[r²SCAN] PdAl2 in Fm-3m, #225, under biaxial strain of +3.6% in the (001) plane, other dimensions fixed: density of electronic states g(E) within roughly 0.2 eV on either side of the Fermi level = 0.384 states/eV per atom, mean Fermi velocity ⟨v_F⟩ = 10.79 10⁵ m/s, E(ε) − E(0) = 33.47 meV per atom, average in-plane normal stress (+ tensile, − compressive) = 7.967 GPa
[r²SCAN] PrScGe in I4/mmm, #139: bulk modulus B_0 = 70 GPa
[r²SCAN+rVV10] CaIn2Sb in I-4m2, #119: electric field gradient V_zz at Ca = -0.36 ×10²¹ V/m², Ca-site field-gradient asymmetry parameter = 0.00, size of the Ca NMR quadrupolar coupling C_Q = 0.356 MHz, highest-frequency Ca NQR line = 0.076 MHz, electric field gradient V_zz at Sb = -3.66 ×10²¹ V/m², Sb-site field-gradient asymmetry parameter = 0.00
[r²SCAN] Sr6ZrO8 in Fm-3m: dominant Raman mode frequency = 324 1/cm, strongest Raman peak area as % of total spectral area = 57, Raman efficiency of the strongest peak = 20 ×10⁻⁹ per cm per sr, Raman efficiency (total) = 34 ×10⁻⁹ per cm per sr, mean ε_∞ = 3.39
[PBEsol] Ti2Ru3Sb2 in R3m, #160: electron effective mass m* = 0.66 m_0
[r²SCAN] CoIr3 in I4/mmm, #139: Fermi-level density of states = 0.73 per eV per atom
[r²SCAN + SOC] CaMg2ZnF8 in Cmmm, #65, mobile electrons: maximum S²σ/τ at 300 K = 3.1 ×10¹⁰ W/(m K² s), maximum S²σ/τ at 600 K = 8.7 ×10¹⁰ W/(m K² s), maximum S²σ/τ at 900 K = 16 ×10¹⁰ W/(m K² s)
[r²SCAN] NiPdAs4 in P21/c, #14: imaginary part of the dielectric constant due to interband transitions at 0.5 eV = 20, imaginary part of the dielectric constant due to interband transitions at 0.75 eV = 30, imaginary part of the dielectric constant due to interband transitions at 1 eV = 28, imaginary part of the dielectric constant due to interband transitions at 1.25 eV = 33, imaginary part of the dielectric constant due to interband transitions at 1.5 eV = 34, imaginary part of the dielectric constant due to interband transitions at 2 eV = 34
[r²SCAN+rVV10 shifted to the HSE06 gap] Na3BaSr2BiSb2 in Amm2, #38: n_a(589 nm) = 3.58, RI at 589 nm (along b) = 4.13, n (E ∥ c, λ = 589 nm) = 3.98
[r²SCAN] P2SeS4 in C2, #5: net magnetization = 0.0 Bohr magnetons per atom
[r²SCAN+rVV10] (H3O)SO3Cl in Pnma, #62: electron m* (∥ c) = 1.1 m_0, electron effective mass m_e* along the b direction = 1.9 m_0, electron effective mass along the a axis = 2.8 m_0
[r²SCAN with HSE06 band edges] alumina/crystalline Ta3HfN4 interface, with 2 O/nm² at the interface (remark: a learned potential made the glass; doubtful): p-SBH = 3.055 eV
[r²SCAN+rVV10 shifted to the HSE06 gap] Rb5Te3 in I4/m, #87: calculated onset energy in excess of the band gap E_g = 2.06 eV, energy at which direct absorption first reaches 10 per micrometre = 3.31 eV, α at 589 nm (direct transitions only) = 0.42 per μm, ideal solar conversion efficiency of a 0.5 micron thick PV cell without phonon-assisted absorption = 7.9 %
[r²SCAN+rVV10] CsAgPS3 in C2/m, #12: electron effective mass m* = 0.47 m_0
[r²SCAN] Y2Al in I4/mmm, #139: real part of the dielectric constant at a wavelength of 633 nm = -2.8, imaginary part of the dielectric constant at a wavelength of 633 nm = 18
[r²SCAN] Zr6IrP2 in P-62m, #189: G-modulus = 66.4 GPa, modulus of elasticity = 172 GPa, transverse contraction ratio = 0.30, mass density = 7.68 g cm⁻³, K = 140 GPa, universal anisotropy index (5G_V/G_R + K_V/K_R − 6) = 0.24